First-principles data

formula & space group & case & method & remark & result \\
\hline
Cl$_{3}$RbSr & R$\bar{3}$, rhombohedral & - & HSE06 & - & calculated minimum vertical gap between the valence and conduction bands 6.64 eV \\
Cs2TaBr4F2 & C2/m & - & r²SCAN+rVV10 & - & magnetic moment 0.00 μB/atom \\
MgVO3 & P-1 & - & r²SCAN+U & - & G 90 GPa \\
ScTi2Al4 & I4/mmm & - & GGA-PBEsol & without LO-TO splitting & highest phonon wavenumber at q = 0 (without LO–TO splitting) 390 1/cm \\
orthorhombic Ca(SCN)$_{2}$·2H$_{2}$O & Pnma, orthorhombic & - & r²SCAN+rVV10 & - & formation energy relative to the convex hull 145 meV per atom; cohesion energy 4.52 eV per atom; calculated density 1.81 g cm⁻³ \\
Nb5In3 & Cmmm & - & GGA-PBEsol & - & lowest zone-center optical phonon frequency (negative if imaginary) 104.6 1/cm \\
monoclinic La$_{3}$Cu$_{4}$In$_{7}$ & C2/m, monoclinic & - & r²SCAN & - & distance between the nearest copper and indium atoms 2.64 Å; distance between the nearest lanthanum and copper atoms 3.21 Å \\
orthorhombic Ti$_{2}$Fe$_{7}$Al$_{2}$Si & Immm, orthorhombic & - & r²SCAN & - & G 135 GPa; Young's modulus 325 GPa \\
monoclinic Fe$_{3}$Pd$_{8}$ (20-5) & C2/m, monoclinic & - & r²SCAN & - & surface energy γ 1.80 J/m^2 \\
monoclinic RbCoAsCl$_{6}$ & C2, monoclinic & - & r²SCAN+U+rVV10 & - & atomic volume 28.5 A^3/atom \\
Sc2Pd2Ga3Al & Cm & - & r²SCAN & - & average Sc Bader charge 1.57 e; average Pd Bader charge -1.72 e; average Ga Bader charge -0.32 e; average Al Bader charge 1.26 e \\
hexagonal CdSnSSe & P-6m2, hexagonal & - & GGA-PBEsol & - & atomic volume 23.3 A^3/atom \\
trigonal MgCd$_{3}$Se$_{2}$Te$_{2}$ & P3m1, trigonal & at 8 GPa & LDA & - & atomic volume 26.5 A^3/atom \\
rhombohedral Mg$_{2}$Sc$_{2}$Pt$_{3}$ & R-3m, rhombohedral & - & HSE12 & - & calculated bandgap 0.00 eV \\
orthorhombic PuPd & Pnma, orthorhombic & - & r²SCAN & - & plasma energy 3.07 eV; √⟨v_F²⟩ 2.73 ×10⁵ m/s; λ × ρ$_{0}$ 17.8 ×10⁻¹⁶ Ω m²; degree of spin polarization of the current -50 % \\
rhombohedral BiAlO$_{3}$ & R-3, rhombohedral & - & r²SCAN+rVV10 shifted to the HSE06 gap & - & long-wavelength limit of the optical refractive index n$_{∞}$ 2.02; ion-clamped dielectric constant 4.09; n(589 nm) 2.08; birefringence Δn at long wavelengths 0.068; optical anisotropy Δn (589 nm) 0.073; Abbe number 24 \\
YMn2AlO2(BO3)2 & Pc & - & r²SCAN+U & - & formation energy relative to the convex hull 67 meV per atom; calculated density 4.12 g cm⁻³ \\
hollandite-type manganese dioxide & - & - & r²SCAN+U and HSE06 & - & highest longitudinal-optic (LO) polar mode frequency 812 1/cm \\
Au3Ga2Al & Pmmn & - & r²SCAN & - & formation energy -0.24 eV per atom \\
Ca2MgPtO6 & C2/m & - & r²SCAN & - & magnetic moment at the Pt site 0.58 Bohr magnetons \\
orthorhombic MnFePo$_{2}$ & Pccm, orthorhombic & - & r²SCAN+rVV10 & - & magnetic moment 0.00 μB/atom \\
tetragonal Y$_{5}$PtAu$_{4}$ (110) & P4/mmm, tetragonal & 7.5 Å thick film & GGA-PBEsol & - & E$_{vac}$ − E$_{F}$ 3.32 eV \\
tetragonal YNiB$_{4}$ (110) & I4/mmm, tetragonal & terminated by half a layer of B, with B and Y beneath & r²SCAN & - & E$_{vac}$ − E$_{F}$ 3.72 eV \\
trigonal ordered TiS$_{1.25}$Te$_{0.75}$ & P3m1, trigonal & - & rVV10 & - & formation energy -1.11 eV per atom \\